1. BaMg(SO4)2 in R-3, holes: HSE06+SOC (remark: The holes are so heavy that they may hop rather than move in bands, which the calculation assumes) Seebeck coefficient at 600 K (doping 1e+18 per cm³) 819 μV/K, Seebeck coefficient at 600 K (doping 1e+19 per cm³) 620 μV/K, Seebeck coefficient at 600 K (doping 1e+20 per cm³) 423 μV/K, Seebeck coefficient at 600 K (doping 1e+21 per cm³) 230 μV/K
2. CF₂Sc₂ in R3̄m, no. 166: r²SCAN+rVV10 formation energy -2.71 eV per atom
3. IrMg₄Sn in P1̄, no. 2: r2SCAN states at Fermi level with spin-orbit coupling 0.32 per eV per atom
4. P-4m2 AlInAs2(100) [zincblende (110)] on F-43m ZnTe(110): r²SCAN+rVV10 (remark: not checked against measurements) valence offset (film less substrate) -0.17 eV, conduction offset (film less substrate) -0.62 eV